half-Heusler ScPtSb in F-43m / GW (G0W0 from r²SCAN) / theoretical VBM–CBM gap: 0.79 eV
TlHoTe2 in #166 / hybrid DFT (HSE06) (remark: 4f levels left out) / theoretical VBM–CBM gap: 0.99 eV
BaLaPt2 in #166 / DFT (r2SCAN) / theoretical VBM–CBM gap: 0.00 eV
Sr2Cr2OS2F2 in I4/mmm, at 12 GPa / hybrid DFT (HSE06) (remark: doubtful) / theoretical VBM–CBM gap: 0.62 eV
CsMgTiI6 in #5 / hybrid DFT (HSE06) / theoretical VBM–CBM gap: 2.40 eV
strontium dodecaaluminate in #186 / hybrid DFT (HSE06) / theoretical VBM–CBM gap: 6.54 eV [experiment: SrAl12O19 (magnetoplumbite, P63/mmc): band gap = 7.6 eV (approximate)]
BeCd3Se2Te2 in #25 / PBEsol+D3 / theoretical VBM–CBM gap: 0.60 eV
Cs2LaAgI6 in P-3m1 / hybrid DFT (HSE06) / theoretical VBM–CBM gap: 3.62 eV
cubic silicon diphosphate in #205 / hybrid DFT (HSE06) / theoretical VBM–CBM gap: 7.94 eV
MgGa12 in Im-3 / hybrid DFT (HSE06) / theoretical VBM–CBM gap: 0.00 eV
H2TeNF5 in #4 / HSE06+D3(BJ) / theoretical VBM–CBM gap: 4.55 eV
PtNi2Cu5 in #139, (100) facet, slab thickness = 7.2 Å / hybrid DFT (HSE06) / theoretical VBM–CBM gap: 0.00 eV